Computed values

- zinc-blende CdSe (F-43m): PBEsol with ACBN0's U's average ACBN0 Hubbard U on the p orbitals of the most electronegative anion 4.5 eV